Calculated properties

With DFT (r2SCAN), we obtain for orthorhombic Co2MgLa2 (Cmmm) a shear modulus of 21 GPa and a Young's modulus of 54 GPa. Calculations on Cr on amorphous Al2O3 with DFT (r2SCAN) (remark: a learned potential made the glass) yield a work function of the parted electrode of 3.959 eV and a unrelaxed work of separation of 2.807 J/m². With DFT (r2SCAN), we obtain for orthorhombic Ir3Si4 (Pnma) a magnetic moment of 0.00 μB/atom. With hybrid DFT (HSE06), we obtain for monoclinic Y2CeTl3Se6 (C2/m) a theoretical least direct gap of 2.30 eV.